| formula | space group | theory | result |
|---|---|---|---|
| BaNi$_{6}$Ga$_{12}$ | No. 166 | r²SCAN | cell volume (hexagonal axes, Z = 3) 885.2 Å³ |
| CuAuSn | No. 166 | PET-OMat-S (machine-learned potential) | cell volume (hexagonal axes) 353.6 Å³; number of atoms in the cell 18 |
| NaIn | No. 221 | PET-OMat-S (machine-learned potential) | volume of the conventional unit cell (2 atoms) 53.99 Å³ |
| Sc2Mo2C3 | C2/m | r²SCAN | unit-cell volume 182.1 Å³; number of atoms in the cell 14; volume per atom 13.01 Å³ |